Simulation summary

According to GGA-PBEsol, La3NbO7 (lanthanum niobium oxide) in Cmcm has a theoretical band gap of 2.88 eV. Measurements on La3NbO7 (phase not stated) find a band gap of 3.9 eV (powder).
According to a symmetry test for piezoelectricity, KTeO3 in Fm-3m has a largest piezoelectric shear coefficient of any cut of 0.0 pC/N.
According to r2SCAN with independent particles and HSE06's gap, BaLuF5 in P4/nbm (gap: HSE06, wavelength: 589, thickness: 500) has a spread of the onset of absorption between polarisations of 0.34 eV, an absorption coefficient at 589 nm of 0.00 per μm, an electronic permittivity by independent particles of 2.53 and a Abbe number of 98.8.
According to HSE06@PBE, BaSrCaMgGe2O8 in P3m1 (constrained to the BaSrCaMgSi2O8 lattice) has a theoretical smallest direct gap of 5.627 eV.
According to r2SCAN+rVV10, La2Os4Be4I in I4/mmm has a theoretical band gap of 0.00 eV.
According to r²SCAN, Zn16SeS15 in I-43m has a volume of 19.8 Å³ per atom.
According to GGA-PBEsol, thallium bismuth selenide in R-3m has a shear modulus (Hill average) of 22.83 GPa, a Young's modulus (Hill average) of 58.08 GPa, an elastic constant C11 of 79.04 GPa, an elastic constant C12 of 22.92 GPa, an elastic constant C13 of 31.66 GPa and an elastic constant C33 of 54.53 GPa.
At the GGA-PBE level, a neutral S vacancy (site 2 of 2) in Pb4S2SeTe in P2/m (simulation box of 32 atoms) shows a theoretical gap between filled and empty levels of 0.000 eV.